First-principles data

TlAgMnI$_4$ in No. 82
functional: r2SCAN+U+rVV10
mean spins with what they induce (Mn): 5 μB

TaMnP in P-62m
functional: r2SCAN
mean spins with what they induce (Mn): 2.26 μB

Ti$_3$SeBr$_7$ in No. 143
functional: r2SCAN+U+rVV10
mean spins with what they induce (Ti): 1 μB

Dy$_2$Co$_2$Al in No. 71
functional: r2SCAN
mean spins with what they induce (Co): 0.74 μB

ZnFeRhO$_4$ in No. 74
functional: r2SCAN+U
mean spins with what they induce (Fe): 5 μB

BaMo$_2$F$_8$ in No. 71
functional: r2SCAN+U
mean spins with what they induce (Mo): 3 μB

NiTaO$_4$ in No. 13
functional: r2SCAN+U
mean spins with what they induce (Ni): 1 μB

Mg$_2$FeTeO$_6$ in No. 1
functional: r2SCAN+U
mean spins with what they induce (Fe): 4 μB

BiMg$_2$MnO$_6$ in No. 63
functional: r2SCAN+U
mean spins with what they induce (Mn): 2 μB

MnSc$_2$VO$_6$ in No. 1
functional: r2SCAN+U
mean spins with what they induce (Mn): 5 μB
mean spins with what they induce (V): 1 μB

MnFe(PO$_4$)$_2$ in No. 31
functional: r2SCAN+U
mean spins with what they induce (Mn): 4 μB
mean spins with what they induce (Fe): 5 μB

Ba3Sn2VO9 in C2/m
functional: r2SCAN+U
mean spins with what they induce (V): 1 μB

KEuVO4 in Cmcm
functional: r2SCAN+U
mean spins with what they induce (Eu): 6.99 μB

RbGdHgS$_3$ in No. 63
functional: r2SCAN+rVV10
mean spins with what they induce (Gd): 7 μB

EuCo2Si2 in I4/mmm
functional: r2SCAN+U
mean spins with what they induce (Eu): 7.11 μB

LaFeIrO$_6$ in No. 149
functional: r2SCAN
mean spins with what they induce (Fe): 4.6 μB
mean spins with what they induce (Ir): 2.55 μB

double perovskite Ca$_2$MgIrO$_6$
functional: r2SCAN
mean spins with what they induce (Ir): 2.82 μB

barium manganese carbonate (BaMn(CO$_3$)$_2$) in No. 148
functional: r2SCAN+U
mean spins with what they induce (Mn): 5 μB

MgVBr$_4$ in No. 10
functional: r2SCAN+U+rVV10
mean spins with what they induce (V): 3 μB

BaCrF$_4$ in No. 12
functional: r2SCAN+U
mean spins with what they induce (Cr): 4 μB

Lu2MnS4 in Fd-3m
functional: r2SCAN
mean spins with what they induce (Mn): 5 μB

RbSrRuO$_3$ in No. 12
functional: r2SCAN
mean spins with what they induce (Ru): 2.66 μB

RbMnAs in No. 129
functional: r2SCAN
mean spins with what they induce (Mn): 4.66 μB

K2RuCl2F4 in C2/m
functional: r2SCAN
mean spins with what they induce (Ru): 2 μB

K2NaFeF6 in Fm-3m
functional: r2SCAN+U
mean spins with what they induce (Fe): 5 μB

Cu$_5$NiCl$_{12}$ in No. 12
functional: r2SCAN+U+rVV10
mean spins with what they induce (Ni): 2 μB

Sr$_2$PtN$_2$ in No. 139
functional: r2SCAN
mean spins with what they induce (Pt): 1.66 μB

AgMn$_2$InS$_4$ in No. 121
functional: r2SCAN
mean spins with what they induce (Mn): 4.87 μB

FeGa$_2$GeO$_6$ in No. 15
functional: r2SCAN+U
mean spins with what they induce (Fe): 4 μB

Ba$_3$Fe$_2$O$_5$Br$_2$ in No. 199
functional: r2SCAN
mean spins with what they induce (Fe): 4.68 μB

Ca$_3$Mn$_2$Cu$_2$As$_4$ in No. 164
functional: r2SCAN
mean spins with what they induce (Mn): 4.62 μB

C$_8$H$_4$MnO$_4$ in No. 13
functional: r2SCAN+rVV10
mean spins with what they induce (Mn): 5 μB